* AgCu2AsS4 (I-42m), F on S's site, in the growth that favours it most: r2SCAN with HSE06 band edges ΔEf(q = -1) with the Fermi energy at the VBM 1.55 eV
* HfZr3O8 (P1), interstitial Hf, in the growth that favours it most: r2SCAN with HSE06 band edges (remark: further charges may be stable) ΔEf(q = +4) with the Fermi energy at the VBM -9.72 eV, ΔEf(q = +3) with the Fermi energy at the VBM -5.97 eV
* Sr₄O₄Se₃ (Pm), F_O defect, site 1b at 0.67 0.5 0.33, in the growth that favours it most: r2SCAN with HSE06 band edges (remark: further charges may be stable) ΔEf(q = +1) with the Fermi energy at the VBM -0.96 eV
* AlInSb₂ (R3m), O_Sb defect, site 3a at 0 0 0.62, in the growth that favours it most: r2SCAN+rVV10 with HSE06 band edges ΔEf(q = +1) with the Fermi energy at the VBM 3.35 eV, ΔEf(q = 0) with the Fermi energy at the VBM 3.74 eV, ΔEf(q = -1) with the Fermi energy at the VBM 3.84 eV, ΔEf(q = -2) with the Fermi energy at the VBM 5.06 eV, ΔEf(q = -3) with the Fermi energy at the VBM 6.17 eV